Computed values

We ran DFT-r2SCAN on FeRh$_{2}$Zn (Fm-3m, #225) and found that its m(Fe) is 3.38 Bohr magnetons, its m(Rh) is 0.63 Bohr magnetons and its m(Zn) is -0.03 Bohr magnetons.